DFT results

MgPdTe (space group F-43m) was studied in r²SCAN+rVV10, where its computed energy gap equals 0.0 eV.

BaIr2Ga2 (space group I4/mmm) was studied in r²SCAN, where its computed energy gap equals 0.0 eV.

zinc-blende BP (space group F-43m) (at 10 GPa) was studied in GGA-PBEsol, where its computed energy gap equals 1.0 eV. In the lab, BP (zinc blende, F-43m) at ambient pressure shows a band gap of 2.0 eV.

Within HSE, In2ZrBr6 (space group P4/mnc) is found to have a computed energy gap of 2.9 eV.